Task: estimate the r2SCAN+rVV10 result for Cs2NaScH6 [Fm-3m].
Answer: conventional cell volume (40 atoms) 712.0 Å³

Task: estimate the r2SCAN meta-GGA result for ZnHg6Te7 [R3m].
Answer: conventional cell volume (hexagonal axes) 1451 Å³ and number of atoms in the cell 42

Q: What does SevenNet-l3i5 (machine-learned potential) give for wurtzite cadmium telluride [P63mc]?
A: The conventional cell volume (Z = 2) is 145.6 Å³.

Task: estimate the PET-OMat-S (machine-learned potential) result for TaW2NbP4 [P-6m2].
Answer: conventional cell volume (8 atoms) 122.1 Å³ and volume per atom 15.26 Å³